Formula, Symmetry, Theory, Result
PuCdTlBr6, P-31c, r²SCAN+U, mean Bader basin volume (Tl) 34.7 Å³; mean Bader basin volume (Cd) 17.2 Å³; mean Bader basin volume (Pu) 21.7 Å³; mean Bader basin volume (Br) 41.4 Å³
Sc6PN2S3, C2/m, r2SCAN, mean Bader basin volume (Sc) 10.1 Å³; mean Bader basin volume (P) 24.2 Å³; mean Bader basin volume (N) 16.2 Å³; mean Bader basin volume (S) 23.7 Å³
Nb5Ti, C2/m, r2SCAN, mean Bader basin volume (Ti) 12.0 Å³; mean Bader basin volume (Nb) 19.0 Å³
ZnCuMg4, I422, r2SCAN, mean Bader basin volume (Mg) 10.2 Å³; mean Bader basin volume (Cu) 34.9 Å³; mean Bader basin volume (Zn) 35.5 Å³